First-principles data

Within r²SCAN with spin–orbit coupling, mobile electrons in Cu2Ga2Te3Se [C2, No. 5] (remark: The undoped crystal's own electrons and holes change the coefficient by 10 μV/K or more up to 10¹⁸ per cm³ at 900 K, and the second set's often at heavier doping and lower temperature too. Those values hang on the gap, and on giving electrons and holes the same relaxation time. r2SCAN usually makes a gap too narrow. HSE06 gives these bands a gap of 1.19 eV) is found to have a maximum PF/τ at room temperature with a Seebeck coefficient of at least 100 μV/K in magnitude of 3.5 ×10¹⁰ W/(m K² s), a maximum PF/τ at 600 K with a Seebeck coefficient of at least 100 μV/K in magnitude of 18 ×10¹⁰ W/(m K² s) and a maximum PF/τ at 900 K with a Seebeck coefficient of at least 100 μV/K in magnitude of 44 ×10¹⁰ W/(m K² s).
Within r²SCAN with spin–orbit coupling, holes in Ba2TbNbO6 [I4/m] is found to have a highest power factor normalised by the relaxation time at room temperature of 35 ×10¹⁰ W/(m K² s), a highest power factor normalised by the relaxation time at 600 K of 55 ×10¹⁰ W/(m K² s) and a highest power factor normalised by the relaxation time at 900 K of 65 ×10¹⁰ W/(m K² s).
Within HSE06 with spin–orbit coupling, p-type carriers in Sr4MgSi2N6 [Fddd, No. 70] is found to have a highest power factor normalised by the relaxation time at room temperature of 17 ×10¹⁰ W/(m K² s), a highest power factor normalised by the relaxation time at 600 K of 27 ×10¹⁰ W/(m K² s) and a highest power factor normalised by the relaxation time at 900 K of 36 ×10¹⁰ W/(m K² s).
Within r²SCAN with spin–orbit coupling, p-type carriers in ZnGaAlO4 [Imma, No. 74] is found to have a highest power factor normalised by the relaxation time at room temperature of 48 ×10¹⁰ W/(m K² s), a highest power factor normalised by the relaxation time at 600 K of 62 ×10¹⁰ W/(m K² s) and a highest power factor normalised by the relaxation time at 900 K of 69 ×10¹⁰ W/(m K² s).
Within r²SCAN with spin–orbit coupling, mobile electrons in Ge2OF2 [C2/m, No. 12] is found to have a highest power factor normalised by the relaxation time at room temperature of 18 ×10¹⁰ W/(m K² s), a highest power factor normalised by the relaxation time at 600 K of 42 ×10¹⁰ W/(m K² s) and a highest power factor normalised by the relaxation time at 900 K of 55 ×10¹⁰ W/(m K² s).
Within r²SCAN with spin–orbit coupling, p-type carriers in cesium tin fluoride [Pnma, No. 62] is found to have a highest power factor normalised by the relaxation time at room temperature of 10 ×10¹⁰ W/(m K² s), a highest power factor normalised by the relaxation time at 600 K of 21 ×10¹⁰ W/(m K² s) and a highest power factor normalised by the relaxation time at 900 K of 29 ×10¹⁰ W/(m K² s).
Within HSE06 with spin–orbit coupling, mobile electrons in scandium tellurate [P321, No. 150] is found to have a highest power factor normalised by the relaxation time at room temperature of 4.0 ×10¹⁰ W/(m K² s), a highest power factor normalised by the relaxation time at 600 K of 11 ×10¹⁰ W/(m K² s) and a highest power factor normalised by the relaxation time at 900 K of 19 ×10¹⁰ W/(m K² s).
Mobile electrons in barium dodecahydro-closo-dodecaborate [P31c, No. 159] was studied in HSE06 with spin–orbit coupling, where its highest power factor normalised by the relaxation time at room temperature equals 6.4 ×10¹⁰ W/(m K² s), its highest power factor normalised by the relaxation time at 600 K equals 13 ×10¹⁰ W/(m K² s) and its highest power factor normalised by the relaxation time at 900 K equals 17 ×10¹⁰ W/(m K² s).
Within r²SCAN with spin–orbit coupling, mobile electrons in AgGa2AsSe2 [I-4m2, No. 119] (remark: The undoped crystal's own electrons and holes change the coefficient by 10 μV/K or more up to 10¹⁸ per cm³ at 600 K and up to 10¹⁸ at 900 K, and the second set's often at heavier doping and lower temperature too. Those values hang on the gap, and on giving electrons and holes the same relaxation time. r2SCAN usually makes a gap too narrow. HSE06 gives these bands a gap of 0.84 eV) is found to have a maximum PF/τ at 900 K with a Seebeck coefficient of at least 100 μV/K in magnitude of 5.7 ×10¹⁰ W/(m K² s).
P-type carriers in lithium peroxide [P-62m, No. 189] was studied in r²SCAN with spin–orbit coupling, where its highest power factor normalised by the relaxation time at room temperature equals 15 ×10¹⁰ W/(m K² s), its highest power factor normalised by the relaxation time at 600 K equals 39 ×10¹⁰ W/(m K² s) and its highest power factor normalised by the relaxation time at 900 K equals 62 ×10¹⁰ W/(m K² s).
Within HSE06 with spin–orbit coupling, p-type carriers in Ag2CdSnSe3S [Cm, No. 8] is found to have a highest power factor normalised by the relaxation time at room temperature of 13 ×10¹⁰ W/(m K² s), a highest power factor normalised by the relaxation time at 600 K of 37 ×10¹⁰ W/(m K² s) and a highest power factor normalised by the relaxation time at 900 K of 61 ×10¹⁰ W/(m K² s).
Electrons in In2HfS3 [P21/m] was studied in r²SCAN with spin–orbit coupling (remark: The undoped crystal's own electrons and holes change the coefficient by 10 μV/K or more up to 10¹⁹ per cm³ at 300 K, up to 10²⁰ at 600 K and up to 10²⁰ at 900 K, and the second set's often at heavier doping and lower temperature too. Those values hang on the gap, and on giving electrons and holes the same relaxation time. r2SCAN usually makes a gap too narrow. HSE06 gives these bands a gap of 0.11 eV), where its maximum PF/τ at room temperature with a Seebeck coefficient of at least 100 μV/K in magnitude equals 7.7 ×10¹⁰ W/(m K² s) and its maximum PF/τ at 600 K with a Seebeck coefficient of at least 100 μV/K in magnitude equals 27 ×10¹⁰ W/(m K² s).
Within HSE06 with spin–orbit coupling, mobile electrons in SrGaF5 [C2/c, No. 15] is found to have a highest power factor normalised by the relaxation time at room temperature of 3.1 ×10¹⁰ W/(m K² s), a highest power factor normalised by the relaxation time at 600 K of 8.7 ×10¹⁰ W/(m K² s) and a highest power factor normalised by the relaxation time at 900 K of 16 ×10¹⁰ W/(m K² s).
Mobile electrons in Ba3Ti3O6(BO3)2 [P-62m, No. 189] was studied in HSE06 with spin–orbit coupling, where its highest power factor normalised by the relaxation time at room temperature equals 7.0 ×10¹⁰ W/(m K² s), its highest power factor normalised by the relaxation time at 600 K equals 15 ×10¹⁰ W/(m K² s) and its highest power factor normalised by the relaxation time at 900 K equals 20 ×10¹⁰ W/(m K² s).
Electrons in MgPTe3 [C2/m] was studied in r²SCAN with spin–orbit coupling (remark: The undoped crystal's own electrons and holes change the coefficient by 10 μV/K or more up to 10¹⁸ per cm³ at 900 K, and the second set's often at heavier doping and lower temperature too. Those values hang on the gap, and on giving electrons and holes the same relaxation time. r2SCAN usually makes a gap too narrow. HSE06 gives these bands a gap of 1.44 eV), where its maximum PF/τ at room temperature with a Seebeck coefficient of at least 100 μV/K in magnitude equals 8.6 ×10¹⁰ W/(m K² s).
Within r²SCAN with spin–orbit coupling, holes in FeSe2 [Pa-3] (remark: The undoped crystal's own electrons and holes change the coefficient by 10 μV/K or more up to 10¹⁸ per cm³ at 300 K, up to 10²⁰ at 600 K and up to 10²¹ at 900 K, and the second set's often at heavier doping and lower temperature too. Those values, of which some even have their sign reversed, hang on the gap, and on giving electrons and holes the same relaxation time. r2SCAN usually makes a gap too narrow. HSE06 gives these bands a gap of 1.55 eV; The holes are so heavy that they may hop rather than move in bands, which the calculation assumes) is found to have a highest power factor normalised by the relaxation time at room temperature of 19 ×10¹⁰ W/(m K² s), a highest power factor normalised by the relaxation time at 600 K of 22 ×10¹⁰ W/(m K² s) and a highest power factor normalised by the relaxation time at 900 K of 20 ×10¹⁰ W/(m K² s).